Formula; Symmetry; Functional; E_nonpolar − E_polar [meV atom⁻¹]
orthorhombic BiInSn₂Te₅; Cmc2₁; r2SCAN+rVV10; 79.5